Calculations on Au2CuTaTe4 (P-42m, No. 111) (temperature: 600, carriers: electrons, doping: 19) with r2SCAN yield an AMSET electron mobility along the second-best axis at 600 K of 15 cm²/(V s), a fraction of electron scattering due to polar phonons in the pure crystal at 600 K of 86 %, a Fröhlich scattering rate for electrons in the pristine material at 600 K of 55.2 per ps, an electron drift mobility μ computed using AMSET at a carrier density of 10¹⁹ cm⁻³ and 600 K of 12 cm²/(V s), an electrical conductivity σ calculated with AMSET for 10¹⁹ cm⁻³ electron doping at 600 K of 20 S/cm and a peak n-type thermoelectric power factor S²σ at 600 K along the most favorable axis, from AMSET of 30.2 μW/(cm K²).